| formula | space group | system | method | remark | result |
|---|---|---|---|---|---|
| monoclinic BaCu(TeO3)2 | C2/c, No. 15 | - | r2SCAN | - | electron mass (along b) 37 m_e |
| C16H4Br4N4 | P-1 | - | PET-OMAD-S+D3(BJ) (machine-learned potential) | doubtful: it relaxed to a cell whose proportions differ from the given one's by over 8%; without LO-TO splitting | highest zone-center phonon 3094 cm⁻¹ |
| chalcopyrite copper gallium telluride | I-42d, No. 122 | Ni_{Cu} center | r2SCAN+rVV10 with HSE06 band edges | - | unpaired electrons (charge +1) 2; unpaired electrons (charge 0) 1; unpaired electrons (charge -1) 0.00 |
| inverse spinel nickel aluminate | P4_122, No. 91 | - | r2SCAN+U | - | vibrational free energy (50 K) 85 meV/atom; vibrational free energy (100 K) 84 meV/atom; vibrational free energy (200 K) 80 meV/atom; vibrational free energy (298 K) 70 meV/atom; vibrational free energy (600 K) 8 meV/atom; vibrational free energy (1000 K) -128 meV/atom |